Calculated properties

| Compound | Symmetry | System | Theory | Remark | Result |
|---|---|---|---|---|---|
| PdAg2Cs3F9 | P-3m1 | - | r2SCAN meta-GGA | - | formation energy -2.13 eV/atom |
| ZnP4O11 (zinc ultraphosphate) | P-1 | (01-1) surface, outermost layer O (out of 3 O), subsurface 2 O (out of 3 O) and O, from the bulk band edges | HSE06 hybrid DFT | - | surface electron affinity 3.54 eV |
| Ba5Bi2O11 | C2 | - | r2SCAN meta-GGA | has imaginary modes | most imaginary phonon frequency -29 cm-1; highest phonon frequency 848 cm-1 |
| FeGe(OH)6 | P1 | - | B3LYP | - | calculated least direct gap 3.58 eV |
| Ga2Ni9Ta | P4/mmm | - | r2SCAN meta-GGA | - | colour CIELAB (L*) 83; colour CIELAB (a*) 2; colour CIELAB (b*) 4; colour CIELAB (C*) 5 |
| Zn3CuSc3 | Imm2 | - | r2SCAN meta-GGA | - | mean Bader basin volume (Sc) 12.8 Å³; mean Bader basin volume (Cu) 19.2 Å³; mean Bader basin volume (Zn) 22.6 Å³ |
| VBe3N3 | P-6m2 | - | HSE06 hybrid DFT | - | calculated least direct gap 1.81 eV |
| ScAgBaTe3 | Cmcm | - | r2SCAN+rVV10 | - | energy above hull 21 meV/atom; cohesive energy 4.20 eV/atom; density 6.15 g/cm³; formation energy with spin-orbit coupling -1.342 eV/atom |